Simulation summary

SevenNet-l3i5 (machine-learned potential) predicts that InAlSc (F-43m) has a longitudinal wave velocity of the polycrystalline aggregate of 4.795 km/s, an aggregate shear-wave velocity VS of 2.132 km/s and a Debye temperature ΘD from the average sound velocity of 248.5 K.

r2SCAN gives LiTiTa3N5 (C2/m) a calculated density of 11.11 g/cm³, a formation energy with respect to competing phases of 17 meV/atom, a cohesive energy of 6.88 eV atom⁻¹ and a Fermi-level density of states of 0.04 per eV per atom.

r2SCAN predicts that a random alloy of Cu3Sb0.625As0.375S4 (I-42m) has a formation energy per atom of -0.30 eV atom⁻¹.

r2SCAN+rVV10 gives ordered Mg0.25Cd0.25Zn0.5Te (I-42m) an elastic constant C11 of 59.3 GPa, an elastic constant C12 of 38.0 GPa, an elastic constant C13 of 38.4 GPa, an elastic constant C33 of 63.5 GPa, an elastic constant C44 of 23.5 GPa and an elastic constant C66 of 25.5 GPa.